DFT results

ZrRh2Cu (P4/mmm, tetragonal) was studied in TM, where its unit cell volume equals 58.73 Å³ and its number of atoms in the cell equals 4.

KInGe4Se9S (C2, monoclinic) was studied in r²SCAN+rVV10, where its unit cell volume equals 1132 Å³ and its number of atoms in the cell equals 32.

gallium antimonate (GaSbO4) (P2/c, monoclinic) was studied in r2SCAN meta-GGA, where its unit cell volume equals 126.7 Å³, its number of atoms in the cell equals 12 and its volume per atom equals 10.56 Å³.

Within rSCAN, LaPd2Al (R-3m, rhombohedral) is found to have a unit-cell volume (hexagonal axes) of 251.2 Å³ and a number of atoms in the cell of 12.

CrMn (Pm-3m, cubic) was studied in r2SCAN meta-GGA, where its volume of the unit cell (2 atoms) equals 28.20 Å³ and its volume per atom equals 14.10 Å³.

InGa7Al24N32 (Cm, monoclinic) was studied in r²SCANh, where its unit cell volume (128 atoms) equals 1368 Å³.

Nb2VCN2 (I4mm, tetragonal) was studied in SevenNet-l3i5 (machine-learned potential), where its volume of the unit cell (12 atoms) equals 126.5 Å³.

Within r2SCAN meta-GGA, Sc3CuAl3Ge2 (P-62m, hexagonal) is found to have a cell volume V (Z = 1) of 154.4 Å³.

CuMg7O8 (P4/mmm, tetragonal) was studied in r2SCAN meta-GGA, where its conventional cell volume equals 148.6 Å³ and its number of atoms in the cell equals 16.

CSi2 (Imm2, orthorhombic) was studied in DFT-LDA, where its cell volume V equals 150.2 Å³ and its number of atoms in the cell equals 12.

Within r²SCAN+rVV10, Cd(IO3)2 (P21/c) is found to have a unit-cell volume (18 atoms) of 260.3 Å³.

Within GGA-PBEsol, MnRu (Pm-3m) is found to have a unit-cell volume of 25.77 Å³, a number of formula units Z of 1 and a volume per atom of 12.89 Å³.

YInN2 (Fd-3m, cubic) was studied in r2SCAN meta-GGA, where its volume of the conventional unit cell (64 atoms) equals 870.4 Å³ and its volume per atom equals 13.60 Å³.

LaSnOSe2 (P4/nmm) was studied in r²SCAN+rVV10, where its cell volume V equals 236.1 Å³ and its number of formula units Z equals 2.

BaAgP7 (P2_1, monoclinic) was studied in r2SCAN meta-GGA, where its conventional cell volume equals 463.1 Å³, its number of formula units Z equals 2 and its volume per atom equals 25.73 Å³.

Within HSE06 hybrid DFT, Y6Al2CrN3 (C2/m, monoclinic) (remark: not the ground state) is found to have a volume of the unit cell (24 atoms) of 484.8 Å³ and a volume per atom of 20.20 Å³.

Within DFT-LDA, GaGe11 (Cm, monoclinic) is found to have a unit-cell volume (Z = 2) of 430.3 Å³.

lutetium orthoniobate (LuNbO4) (P2/c, monoclinic) was studied in GGA-PBE, where its unit cell volume equals 142.7 Å³, its number of formula units Z equals 2 and its volume per atom equals 11.89 Å³.

Within SevenNet-0 (machine-learned potential), Mn4HgO5 (I4/m, tetragonal) is found to have a volume of the unit cell of 245.9 Å³, a number of formula units Z of 2 and a volume per atom of 12.30 Å³.

TiCr3 (Immm, orthorhombic) was studied in OFR2, where its volume of the conventional unit cell (8 atoms) equals 97.22 Å³.

Within PET-MAD-S 1.6 (machine-learned potential), Li2HgSiSe2Te2 (Fmm2) is found to have a conventional cell volume (Z = 4) of 873.4 Å³ and a volume per atom of 27.29 Å³.

monoclinic potassium chlorate(V) (P2_1/m, monoclinic) was studied in r2SCAN meta-GGA, where its volume of the conventional unit cell equals 170.3 Å³ and its number of formula units Z equals 2.

Within DFT-LDA, YScAl2N4 (C2/m, monoclinic) is found to have a unit cell volume of 165.7 Å³, a number of atoms in the cell of 16 and a volume per atom of 10.35 Å³.

Within GGA-PBEsol, Cd3InGa8 (P-4m2) is found to have a volume of the unit cell (Z = 1) of 240.9 Å³.